According to r²SCAN+U shifted to the HSE06 gap, Rb3Li2VF9 (#12) has a direct absorption onset at α = 1 μm⁻¹ of 3.42 eV, a calculated absorption threshold measured from the band-gap energy of 0.07 eV, a direct absorption onset at α = 10 μm⁻¹ of 6.51 eV, a coefficient of direct absorption for 589 nm light of 0.00 per μm and a η_max of an ideal 0.5 μm thick solar cell (direct transitions only) of 0.2 %. According to HSE06, Ta_Li in Li8Ta2O9 (#2) (on the 2i (0.29, 0.63, 0.05) site) (remark: further charges may be stable) has a double acceptor level (-2/-1) above E_v of 5.41 eV and a double acceptor level (-2/-1) below E_c of 0.15 eV.